Computed values

[SevenNet-l3i5 (machine-learned potential)] Hg in P6/mmm, #191 (remark: doubtful: it relaxed to a cell whose proportions differ from the given one's by over 8%): cell volume = 90.63 Å³, number of atoms in the cell = 3
[r²SCAN] ScBe5 in P6/mmm, #191: unit cell volume = 62.60 Å³, number of atoms in the cell = 6, volume per atom = 10.43 Å³
[r²SCAN] NiFeHf6 in I4/mmm, #139: volume of the conventional unit cell = 299.9 Å³, number of atoms in the cell = 16
[LDA] CsPd2H in Fd-3m: unit cell volume (32 atoms) = 555.0 Å³
[PET-OMAD-S+D3(BJ) (machine-learned potential)] wurtzite BeTe in P6_3mc, #186: unit-cell volume = 85.20 Å³, number of atoms in the cell = 4
[r²SCAN] InAuAgY in I-4m2, #119: volume of the conventional unit cell = 167.3 Å³, number of formula units Z = 2
[rev-vdW-DF2] CrSbI in P-6m2, #187: cell volume = 172.1 Å³, number of atoms in the cell = 6, volume per atom = 28.68 Å³
[PET-OMAD-S (machine-learned potential)] SrMg2InSn in Fmm2: unit cell volume (20 atoms) = 545.0 Å³, volume per atom = 27.25 Å³
[r²SCAN] BiK2F5 in Pnma, #62: unit cell volume (32 atoms) = 556.5 Å³
[MACE-MPA-0 (machine-learned potential)] Ga2NP in P3m1, #156: volume of the conventional unit cell (4 atoms) = 64.40 Å³
[GFN1-xTB (tight binding)] AlGa3N4 in P-43m, #215: cell volume V = 102.0 Å³, number of formula units Z = 1, volume per atom = 12.75 Å³
[HSE06] ZnBaO2 in P3_121, #152: unit cell volume = 201.9 Å³, number of formula units Z = 3
[PET-OMAD-S (machine-learned potential)] In5PSb4 in R3m, #160: conventional cell volume (hexagonal axes) = 979.5 Å³, number of formula units Z = 3
[PBEsol] Ga3InZn4Mg2O12 in Pm, #6: unit cell volume = 254.9 Å³, number of formula units Z = 1
[PW91] Cd3ZnO4 in P-43m, #215: volume of the unit cell = 124.3 Å³, number of atoms in the cell = 8, volume per atom = 15.54 Å³
[PBEsol] wurtzite InN in P6_3mc, #186: conventional cell volume = 61.91 Å³, number of formula units Z = 2
[HSE06] BaSrDyNbO6 in F-43m: conventional cell volume = 590.4 Å³, number of atoms in the cell = 40, volume per atom = 14.76 Å³
[r²SCAN] AlCuSTe in I2_12_12_1, #24: unit cell volume = 361.5 Å³, number of formula units Z = 4
[r²SCAN] Ga3CuTb3 in C2/m, #12: volume of the conventional unit cell (Z = 4) = 610.1 Å³
[r2SCAN-L] Ni2PdMn in P4/mmm, #123: volume of the conventional unit cell = 50.50 Å³, number of atoms in the cell = 4
[r2SCAN+rVV10] Tl4Si2Te5Se in P21: unit cell volume = 763.2 Å³, number of formula units Z = 2
[r²SCAN] y-Y2Si2O7: volume of the conventional unit cell = 282.8 Å³, number of formula units Z = 2, volume per atom = 12.86 Å³
[r²SCAN] ZnFe2Y2Si3 in Amm2, #38: volume of the unit cell (Z = 2) = 271.7 Å³
[r2SCAN+rVV10] LiNbCl6 in R3: unit cell volume (hexagonal axes, Z = 3) = 570.0 Å³